- C3H9Cl2CuNO2 (P21/c): r2SCAN+rVV10 modulus of the copper nuclear quadrupole coupling e²Qq/h 75.5 MHz, highest pure quadrupole resonance frequency of copper 37.8 MHz
- Cu4Al (P213): DFT (r2SCAN) TCR at room temperature 0.36 % per K, resistivity ρ at T = 77 K 2.8 μΩ·cm, resistivity of a 8 nm nanowire along the most favorable of the three axes at room temperature 37 μΩ·cm, current-weighted electron mean free path at room temperature 12 nm, Drude scattering time τ at room temperature 18 fs, κel at room temperature from the Wiedemann–Franz relation 43 W m-1 K-1
- BiAsO3 (Pna21), Ge-on-As substitution (Ge(As)): derived from HSE06, and from the study of a defect (r2SCAN, against HSE06's band edges) depth of the dopant acceptor level from the nearest band edge 2.01 eV
- Mg4RuIrGe2 (P-6m2): DFT (r2SCAN) plasma frequency ωp 4.98 eV, RMS Fermi velocity 5.51 ×10⁵ m/s, interconnect figure of merit ρλ 13.2 ×10⁻¹⁶ Ω m², minimum plasma frequency 2.36 eV, largest principal plasma frequency 5.87 eV, resistivity × MFP along the best axis 10.6 ×10⁻¹⁶ Ω m²
- C16H18O2 (Fdd2): r2SCAN+rVV10 Vzz(O) 17.5 ×10²¹ V/m², asymmetry parameter η of the O EFG tensor 0.69, modulus of the oxygen nuclear quadrupole coupling e²Qq/h 10.8 MHz, highest pure quadrupole resonance frequency of oxygen 3.02 MHz
- (10-10)-oriented Ta5Ge3B surface (P63/mcm): DFT (r2SCAN) WF 4.6 eV
- Mg2HfZrRh4 (P4/mmm): DFT (r2SCAN) mean atoms-in-molecules (AIM) basin volume for Mg 5.2 Å3, mean atoms-in-molecules (AIM) basin volume for Hf 13.0 Å3, mean atoms-in-molecules (AIM) basin volume for Zr 12.9 Å3, mean atoms-in-molecules (AIM) basin volume for Rh 22.9 Å3
- ScF3 (P6/mmm), valence-band holes: HSE06 + spin-orbit coupling Seebeck coefficient at room temperature and a carrier concentration of 1e+18 cm⁻³ 775 μV K⁻¹, Seebeck coefficient at room temperature and a carrier concentration of 1e+19 cm⁻³ 577 μV K⁻¹, Seebeck coefficient at room temperature and a carrier concentration of 1e+20 cm⁻³ 379 μV K⁻¹, Seebeck coefficient at room temperature and a carrier concentration of 1e+21 cm⁻³ 184 μV K⁻¹
- Mg3Ru2ZnSn3 (P-62m): DFT (r2SCAN) lightness in the CIE L*a*b* color space 75, redness (a*) 1, CIELAB b* -1, colour coordinate C* (CIELAB) 2
- BaMn2Bi2 (I4/mmm): r2SCAN+rVV10 Ba root mean square displacement (1D RMSD) at 298 K 0.135 Å, Mn root mean square displacement (1D RMSD) at 298 K 0.122 Å, Bi root mean square displacement (1D RMSD) at 298 K 0.114 Å
- MgV3Ru4 (P4/mmm): DFT (r2SCAN) PDOS(EF) of vanadium 3d orbitals per eV per atom of V 1.12, PDOS(EF) of ruthenium 4d orbitals per eV per atom of Ru 0.35
- beta-ZnC2O4: DFT (r2SCAN) Zn root mean square displacement (1D RMSD) at 0 K 0.051 Å, C root mean square displacement (1D RMSD) at 0 K 0.053 Å, O root mean square displacement (1D RMSD) at 0 K 0.060 Å
- NaHg(SO4)F (C2/c): DFT (r2SCAN) minimum sulfur–oxygen bond distance d_min 1.48 Å, minimum mercury–fluorine bond distance d_min 2.19 Å, minimum sodium–fluorine bond distance d_min 2.19 Å
- Cu2CdSiSeTe3 (Cm): SevenNet-l3i5 (machine-learned potential) (remark: without LO-TO splitting) ω_max(Γ) 343 cm⁻¹
- C10H10BCl2F4Mo (Pmmn): r2SCAN+rVV10 average partial charge on molybdenum by Bader partitioning 1.70 e, average partial charge on boron by Bader partitioning 2.52 e, average partial charge on carbon by Bader partitioning -0.13 e, average partial charge on hydrogen by Bader partitioning 0.16 e, average partial charge on chlorine by Bader partitioning -0.55 e, average partial charge on fluorine by Bader partitioning -0.87 e
- Zn2O (Cmc21): DFT (r2SCAN) computed bandgap 0.0 eV
- NbFe5 (F-43m): DFT (r2SCAN) slope of ln(magnetic moment) vs. ln(volume) 0.90, hydrostatic bulk modulus 171 GPa
- RbTl2PuF6 (P21/c): DFT (r2SCAN) Pu atomic magnetic moment μ(Pu) 4.37 Bohr magnetons
- PbC4NH5S2 (P-1), electrons: HSE06 + spin-orbit coupling Seebeck coefficient at 600 K and a carrier concentration of 1e+18 cm⁻³ -720 μV K⁻¹, Seebeck coefficient at 600 K and a carrier concentration of 1e+19 cm⁻³ -522 μV K⁻¹, Seebeck coefficient at 600 K and a carrier concentration of 1e+20 cm⁻³ -324 μV K⁻¹, Seebeck coefficient at 600 K and a carrier concentration of 1e+21 cm⁻³ -126 μV K⁻¹
- CuScOSe (P2221): DFT (r2SCAN) E_hull 147 meV atom⁻¹, cohesive energy per atom 5.25 eV per atom, crystal density 4.50 g/cm^3
- Pr6Mg23C (Fm-3m): DFT (r2SCAN) bulk modulus B 42 GPa
- LiAgBaF6 (P312): DFT (r2SCAN) mean atoms-in-molecules (AIM) basin volume for Li 3.0 Å3, mean atoms-in-molecules (AIM) basin volume for Ag 12.6 Å3, mean atoms-in-molecules (AIM) basin volume for Ba 26.2 Å3, mean atoms-in-molecules (AIM) basin volume for F 16.3 Å3
- (010)-oriented Hf2RuSi2 surface (C2/m), 4.0 Å film: optB88-vdW (remark: doubtful: it includes the strain energy of another functional's geometry) E_surf 2.4 J m-2
- C2H6ClNO4S2 (P21/c): r2SCAN+rVV10 electron density-of-states effective mass 3.5 mₑ, Nc at room temperature 1.6e+20 per cm³, energy offset of the second conduction band from the first 0.00 eV, effective mass of holes 30 mₑ, DOS effective mass m*_DOS (holes) 19 mₑ, Nv at room temperature 2e+21 per cm³
- MnRh3S4 (P-43m): r2SCAN + spin-orbit coupling magneto-crystalline anisotropy energy density K_MCA -0.62 MJ/m³, E_MAE -0.61 meV per magnetic atom
- Na2InBiI6 (R3), +0.5% biaxial strain in the (0001) plane: CHGNet 0.3.0 (machine-learned potential) E_strain 0.049 meV atom⁻¹, direction-averaged in-plane stress σip (positive for tension) 0.037 GPa
- C10H6CaN4O4 (I41/amd): r2SCAN+rVV10 E_hull 218 meV atom⁻¹, cohesive energy per atom 5.46 eV per atom, crystal density 1.77 g/cm^3
- Na2Pb2InBr7 (Imm2): r2SCAN+rVV10 formation enthalpy -1.2 eV per atom
- monoclinic Ga2S3 (Cc), valence-band holes: HSE06 + spin-orbit coupling peak τ-scaled power factor σS²/τ at room temperature 10 ×10¹⁰ W/(m K² s), peak τ-scaled power factor σS²/τ at 600 K 22 ×10¹⁰ W/(m K² s), peak τ-scaled power factor σS²/τ at 900 K 29 ×10¹⁰ W/(m K² s)
- cubic Hf3N4 (I-43d): r2SCAN + spin-orbit coupling intrinsic S at T = 600 K (DOS scattering model) -773 μV K⁻¹, intrinsic S at T = 900 K (DOS scattering model) -557 μV K⁻¹
- BaCa3O4 (Pm-3m), on the lattice of SrCa3O4: hybrid DFT (HSE06) (remark: doubtful: two programs disagree under PBEsol) C11 269.7 GPa, polycrystalline Poisson's ratio ν (Hill average) 0.287, polycrystalline longitudinal sound velocity 7.238 km s⁻¹
- Sc3PtGaAl2SnGe (Ima2): DFT (PBEsol) DOS near EF (about ±0.4 eV) 0.477 states/eV per atom